## Ca3Ga2N4(1 1 0) surface in C2/c, top layer Ca, then N, from the bulk band edges
hybrid DFT (HSE06) results
E_vac − E_VBM: 3.2 eV